Simulation summary

* orthorhombic Be₄Co₃Ni₂P (space group Cmmm): r2SCAN net magnetic moment 0.00 μB per formula unit
* triclinic Ag₇BiF₄₈K₂₄ (space group P1̄): r2SCAN (remark: the magnetic order is undecided) net magnetic moment 6.00 μB per formula unit
* monoclinic AuCMn₂ (space group C2/m): PBEsol+SOC (remark: another spin order may be lower) net moment per formula unit 5.13 μB
* monoclinic Bi₃InMnSc (space group C2/m): r²SCAN+rVV10 magnetic moment 0.00 μB per formula unit
* orthorhombic B₂O₆TaTl (space group Pna2₁): r2SCAN magnetic moment 0.00 μB per formula unit
* monoclinic yttrium pyrogermanate (space group C2/m): r2SCAN total magnetic moment per formula unit 0.00 μ_B
* trigonal MoO₆V₂ (space group P3̄1m): vdW-DF2 (remark: another spin order may be lower) total magnetic moment 4.00 μB per formula unit
* monoclinic AgCo₆Rh₃Ru₄ (space group Pm): PBEsol (remark: another spin order may be lower) net magnetic moment 11.43 μB/formula unit
* tetragonal CuNiRh (space group P4mm): vdW-DF-cx (remark: another spin order may be lower) net magnetic moment 1.08 μB/formula unit
* rhombohedral AgBiSe2 (space group R-3m): r²SCAN+D4 magnetic moment 0.00 μB per formula unit
* KBrCl2 (space group Pbca): r²SCAN+rVV10 total magnetization 0.00 μB per formula unit
* LiSr2(SO4)2(OH) (space group P31): PBEsol total magnetic moment per formula unit 0.00 μ_B
* cubic Ba₂FeO₆U (space group Fm3̄m): r²SCAN+U total magnetic moment 6.0 μB/formula unit
* tetragonal Cu₃GeS₄ (space group I4̄2m): r2SCAN total spin moment 0.00 μB per formula unit
* tetragonal CrF₆LiMn (space group P4₂nm): r2SCAN (remark: other calculations of this phase find no net moment) total magnetic moment 8.00 μB per formula unit
* trigonal Co₇Fe₂Mn (space group P3m1): r2SCAN (remark: another spin order may be lower) total magnetic moment per formula unit 20.96 μB
* triclinic Cd₈Mg₁₅Se₁₆Te₈Zn (space group P1): HSEsol magnetic moment 0.00 μB per formula unit
* cubic Laves phase V₂Zr: HSE06 total spin moment per formula unit 0.14 μB
* cubic GdRh₂ (space group Fd3̄m): optB88-vdW magnetic moment per formula unit 6.97 μB
* monoclinic Hf₅O₂ (space group C2/c): r2SCAN total magnetization 0.00 μB per formula unit
* monoclinic CuO₁₀ScTi₄ (space group C2/m): r²SCAN+U net moment per formula unit 0.00 μB
* tetragonal Cs₃IrO₅ (space group P4/mbm): r2SCAN total magnetic moment 2.00 μB per formula unit
* hexagonal Mn5Si3 (space group P63/mcm): PBE+D3 (remark: in its own antiferromagnetic order) total spin moment 0.00 μB per formula unit
* monoclinic Co₃Li₄Nb₂O₁₆Sn₃ (space group Cm): r²SCAN+U total magnetic moment per formula unit 0.00 μB